DFT results

[r²SCAN] Ca5Ba3Si4 (Pm): volume of the conventional unit cell = 381.7 Å³, number of formula units Z = 1, volume per atom = 31.81 Å³
[HSE06+D3(BJ)] SbPSSe2 (Cm): cell volume (20 atoms) = 458.2 Å³
[rVV10] SbS2 (C2/m): conventional cell volume (Z = 8) = 590.6 Å³
[PBEsol] Hg5Ag3Sc2Y2 (P1): volume of the unit cell (Z = 1) = 252.5 Å³, volume per atom = 21.04 Å³
[PET-OMAD-S (machine-learned potential)] HgCd4Se5 (I-4): cell volume V = 565.4 Å³, number of formula units Z = 2, volume per atom = 28.27 Å³
[optB86b-vdW] TaTiSe4 (P2/m): unit cell volume (Z = 1) = 130.6 Å³
[r²SCAN] RbBrF2 (R-3m): volume of the conventional unit cell (hexagonal axes) = 324.2 Å³, number of formula units Z = 3, volume per atom = 27.02 Å³
[HSE06] tri-α-PbO2-type zinc tantalate: cell volume V (36 atoms) = 409.0 Å³
[r²SCAN] Th3Cs4O8 (C2/m): unit cell volume = 702.3 Å³, number of atoms in the cell = 30, volume per atom = 23.41 Å³
[LDA] AuNbTi (P4/nmm): unit cell volume (Z = 2) = 98.72 Å³
[r²SCAN] HfTiP (P4/nmm): cell volume V (Z = 2) = 95.86 Å³
[r²SCAN] Mo7Ti (Cmmm): volume of the conventional unit cell (16 atoms) = 249.4 Å³, volume per atom = 15.59 Å³
[WC] PbCsSiO3F (P-6m2): cell volume = 138.4 Å³, number of formula units Z = 1, volume per atom = 19.76 Å³
[r²SCAN] Ga2Pd3Mg (P-3m1): conventional cell volume = 177.5 Å³, number of formula units Z = 2, volume per atom = 14.79 Å³
[r²SCAN] In2CoY5 (Pbam): volume of the unit cell (Z = 2) = 426.1 Å³
[PBE] MnHfBa2O6 (P4/mmm) (remark: not the ground state): cell volume V = 136.8 Å³, number of atoms in the cell = 10
[r2SCAN+rVV10] Cd3PI3 (Pm): unit cell volume = 247.7 Å³, number of formula units Z = 1
[PBEsol] Al2Ru2Sc (I4/mmm): unit cell volume = 147.1 Å³, number of formula units Z = 2
[PBEsol] Cu4La2Ba3O10 (I4mm): unit-cell volume = 551.4 Å³, number of atoms in the cell = 38, volume per atom = 14.51 Å³
[vdW-DF3-opt2] orthopyroxene manganese metagermanate: volume of the unit cell (80 atoms) = 980.0 Å³
[r²SCAN] In3Ti2 (P4/m): volume of the conventional unit cell = 197.4 Å³, number of formula units Z = 2
[vdW-DF2] HfVSe4 (P2/m): unit cell volume = 154.2 Å³, number of formula units Z = 1
[PBEsol] Nb4Ta2W (C2/m): volume of the unit cell = 240.9 Å³, number of formula units Z = 2, volume per atom = 17.21 Å³
[r²SCAN] Al8Cu4La (I4/mmm): volume of the unit cell = 402.0 Å³, number of atoms in the cell = 26